First-principles data

Task: estimate the PBE+D3(BJ) result for a two-dimensional (2D) nanosheet of SnNb2S6 [C2/m] (2 monolayers).
Answer: energy of cleavage 0.54 J m⁻²

Task: estimate the r²SCAN result for tetragonal MnFeAs [P4/nmm].
Answer: maximum local moment m_max 3.85 Bohr magnetons, magnetisation μ0M 0.74 T, unsigned degree of spin polarisation at EF 54 % and energetic preference for ferromagnetism over the lowest-lying alternative ordering -118 meV per magnetic atom
When it is measured, the ordered moment is 3.6 μB (Cu2Sb type, for Mn, M(II) site, mainly Mn).

Task: estimate the r²SCAN result for Ba2AgO3 [Immm].
Answer: density ρ 6.55 g/cm3, energy above the lowest-energy combination of other phases -46 meV per atom, cohesive energy (E_coh) 4.62 eV per atom and total DOS at the Fermi energy 0.10 per eV per atom

Task: estimate the r²SCAN result for CaTc4P2 [Cmmm].
Answer: net magnetization 0.00 μB per atom

Q: What does r2SCAN+rVV10 give for Hf2As2S7 [Pm]?
A: The calculated smallest direct gap is 0.75 eV.

Q: What does r²SCAN give for BiCuF6 [P21/c]?
A: The density ρ is 5.28 g/cm3 and the cohesive energy (E_coh) is 3.53 eV per atom.

Q: What does r2SCAN+D4 give for VO(PO4)·H2O [P21]?
A: The enthalpy of formation is -2.02 eV per atom.
As measured, VOPO4(H2O) (phase not stated) has a formation enthalpy of -1954.3 kJ/mol, or -2.0255 eV/atom (298 K).

Q: What does r2SCAN+rVV10, averaged at 300 K give for AgPt2Se3 [P-3m1]?
A: The ⟨mh*⟩ is 0.85 m_e.

Task: estimate the G₀W₀@r2SCAN result for Hg2BOF3 [Cm].
Answer: calculated difference between the direct and fundamental G0W0 band gaps without excitonic effects 0.00 eV

Task: estimate the r2SCAN+rVV10 result for tin on the indium site (SnIn) (site 3 of 3) in ordered In0.75Ga0.25S [P3m1] (1 in every 12 substituted) (remark: doubtful: it includes the strain energy of another functional's geometry).
Answer: substitutional energy 1.65 eV

Q: What does r²SCAN give for NaMgIn2 [P4/mmm]?
A: The volume per atom is 24.3 Å³ per atom.

Q: What does GGA-PBEsol give for InGa5P6 [P3m1] ([1-100], [11-20] shear strain component = +3.6%) (remark: doubtful)?
A: The average electron effective mass is 0.18 m_e.

Q: What does GGA-PBEsol give for CoTe [P63/mmc]?
A: The resistivity ρ at 300 K is 18.3 μΩ cm.

Q: What does r2SCAN+rVV10 give for BaHF3 [P21/m]?
A: The density ρ is 4.73 g/cm3, the energy above the lowest-energy combination of other phases is -42 meV per atom and the cohesive energy (E_coh) is 4.72 eV per atom.
Measurements on BaHF3 (phase not stated) find a density of 4.603 g/cm³.

Q: What does r²SCAN give for HfPdSi [Pnma]?
A: The density ρ is 10.81 g/cm3, the energy above the lowest-energy combination of other phases is -86 meV per atom, the cohesive energy (E_coh) is 6.02 eV per atom and the total DOS at the Fermi energy is 0.06 per eV per atom.

Q: What does r²SCAN give for LiCaYF6 [P-3]?
A: The enthalpy of formation is -4.10 eV per atom.

Q: What does DD-r2SCANH with spin-orbit coupling give for Cs2InCl4 [C2/m]?
A: The calculated E_gap is 3.09 eV.

Q: What does GGA-PBEsol give for ordered Hf0.5Ti0.5O2 [Cmmm] ((1+1) SL)?
A: The density ρ is 7.087 g/cm3, the mean nearest-neighbour (NN) spacing is 1.982 Å, the lattice parameter a is 6.616 Å, the unit-cell edge length b is 6.665 Å, the c is 3.086 Å and the average nearest-neighbor distance around Ti (CN = 6) is 1.976 Å.
Experiment gives Hf0.5Ti0.5O2 (Pbcn) a density of 7.21 g/cm³.

Task: estimate the GGA-PBE result for a chalcopyrite ZnGeAs2(110) slab (10.2 Å thick).
Answer: VBM depth below vacuum 4.96 eV

Q: What does PBEsol with the coupling to phonons give for Ti3Nb3HgIn [Pmm2]?
A: The Sommerfeld coefficient is 25.51 mJ/(mol K²).

Task: estimate the r²SCAN result for a BaPtSi(110) slab [P213].
Answer: electron work function 2.08 eV

Q: What does linear response in PBEsol give for Ti2TaRe [I4/mmm]?
A: The EPC constant λ is 0.76.

Task: estimate the HSE06@PBE result for SnGe2SiO8 [C2/m] (+1% biaxial strain in the (001) plane).
Answer: calculated E_gap 3.64 eV

Task: estimate the GGA-PBEsol result for a TiTaSi4(110) slab [F222] (8.3 Å thick) (remark: doubtful: it includes the strain energy of another functional's geometry).
Answer: surface energy per unit area 2.69 J m⁻²

Q: What does r2SCAN+U give for K2MgFeF6 [Immm]?
A: The calculated E_gap is 3.42 eV.

Q: What does PBE+D3(BJ) give for Sn4S3Se5 [Cm] (+2% biaxial strain in the (100) plane, other dimensions held) (remark: doubtful)?
A: The average electron effective mass is 0.32 m_e.

Q: What does r²SCAN give for Na6TiSi2O9 [Cmc21]?
A: The net magnetization is 0.00 μB per atom.

Task: estimate the HSE result for LiTlO2 [P-4m2].
Answer: calculated smallest direct gap 1.54 eV

Task: estimate the r²SCAN result for HfVCrGa4 [I-4m2].
Answer: enthalpy of formation -0.32 eV per atom

Task: estimate the r²SCAN result for EuCdSn [P63mc].
Answer: G 33.5 GPa and Young's modulus 81 GPa

Task: estimate the r2SCAN+rVV10 result for LiIn2PS2 [P-4m2].
Answer: calculated E_gap 1.55 eV

Q: What does GGA-PBE give for ScHfFe3Ir [P63mc]?
A: The enthalpy of formation is -0.49 eV per atom.